Compound	Space group	Case	Theory	Remark	Transition level above valence band (+5/+4) [eV]	Transition level below conduction band (+5/+4) [eV]	Transition level above valence band (+4/+3) [eV]	Transition level below conduction band (+4/+3) [eV]	Transition level above valence band (+3/+1) [eV]	Transition level below conduction band (+3/+1) [eV]
monoclinic TbTaO₄	C2/c, monoclinic	Ta interstitial	HSE06	further charges may be stable; 4f levels left out	2.95	2.76	2.97	2.73	3.67	2.04